Calculated properties

rev-vdW-DF2 gives Ti3WSe3Te5 (P3m1) a volume of the unit cell of 298.7 Å³, a number of atoms in the cell of 12 and a volume per atom of 24.89 Å³. r²SCAN+rVV10 predicts that LaH (P42/mmc) has a volume of the unit cell of 84.96 Å³ and a number of formula units Z of 2.